Calculated properties

[PBEsol] silver tetrathioarsenate (Ag3AsS4) (space group No. 31): volume of the unit cell = 347.7 Å³, number of formula units Z = 2
[MACE-MPA-0 (machine-learned potential)] Sc3HfTiN4 (space group No. 12): volume of the unit cell = 450.4 Å³, number of atoms in the cell = 36
[PET-MAD-S 1.6 (machine-learned potential)] YLuGa2O6 (space group No. 121): volume of the unit cell = 215.8 Å³, number of atoms in the cell = 20
[PBEsol] Rh3NiGa2 (space group P-3m1): volume of the unit cell (Z = 1) = 77.75 Å³
[BEEF-vdW] Lu2BiSbO8 (space group No. 5): volume of the unit cell = 310.8 Å³, number of atoms in the cell = 24
[r2SCAN] HoTaB4 (space group No. 191): volume of the unit cell (Z = 1) = 61.20 Å³
[r2SCAN] cubic K3Sb (space group Fm-3m): volume of the unit cell = 605.3 Å³, number of formula units Z = 4
[HSE06] LiCd2InS4 (space group No. 121): volume of the unit cell (Z = 2) = 386.6 Å³